Calculated properties

Nb6FeSn2 in P-62m / r²SCAN / nearest neighbours (Nb–Fe) 2.49 Å / nearest neighbours (Nb–Sn) 2.86 Å
YRuRhSn in F-43m / r²SCAN / nearest neighbours (Ru–Sn) 2.85 Å / nearest neighbours (Y–Rh) 2.85 Å / nearest neighbours (Y–Ru) 2.85 Å
LiAl2(OH)6Br in P63/mcm / r²SCAN+rVV10 / nearest neighbours (O–H) 0.97 Å / nearest neighbours (Al–O) 1.89 Å / nearest neighbours (Li–O) 2.09 Å / nearest neighbours (H–Br) 2.43 Å
VCuGe2 in P4/nmm / r²SCAN / nearest neighbours (Cu–Ge) 2.45 Å / nearest neighbours (Ge–Ge) 2.54 Å / nearest neighbours (V–Ge) 2.63 Å
BaCa2Rh in Cmcm / r²SCAN / nearest neighbours (Ca–Rh) 2.97 Å / nearest neighbours (Ba–Rh) 3.06 Å
MgRh3 in I4/mmm / r²SCAN / nearest neighbours (Mg–Rh) 2.71 Å / nearest neighbours (Rh–Rh) 2.71 Å
Y5PtBi2 in Pnma / r²SCAN+rVV10 / nearest neighbours (Y–Pt) 2.82 Å / nearest neighbours (Y–Bi) 3.16 Å
spinel Lu2CdSe4 / r²SCAN+rVV10 / nearest neighbours (Cd–Se) 2.64 Å / nearest neighbours (Lu–Se) 2.79 Å
PuRe2SiC in Cmcm / r²SCAN / nearest neighbours (Re–C) 1.95 Å / nearest neighbours (Re–Si) 2.47 Å / nearest neighbours (Pu–C) 2.73 Å
MnPdPtAl in F-43m / r²SCAN / nearest neighbours (Mn–Pd) 2.67 Å / nearest neighbours (Mn–Pt) 2.67 Å / nearest neighbours (Pd–Al) 2.67 Å
Sr2Cu3Zn5 in P-4m2 / r²SCAN / nearest neighbours (Cu–Cu) 2.47 Å / nearest neighbours (Cu–Zn) 2.47 Å / nearest neighbours (Zn–Zn) 2.57 Å / nearest neighbours (Sr–Cu) 3.27 Å
PNH3F5 in P21/c / r²SCAN+rVV10 / nearest neighbours (N–H) 1.02 Å / nearest neighbours (P–F) 1.59 Å